DFT results

Q: What does DFT (r2SCAN) give for potassium pentafluorotellurate(IV) (#57)?
A: The conventional cell volume (28 atoms) is 485.2 Å³.

Task: estimate the DFT (r2SCAN) result for K2MgC4 (Pn-3m).
Answer: volume of the unit cell 289.4 Å³ and number of atoms in the cell 14

Q: What does r²SCAN+rVV10 give for 2H epsilon-gallium monoselenide?
A: The unit-cell volume is 196.2 Å³ and the number of formula units Z is 4.

Q: What does DFT (PBE) give for Ga2Zr4TiN3 (R3m)?
A: The unit cell volume (hexagonal axes, 30 atoms) is 445.2 Å³.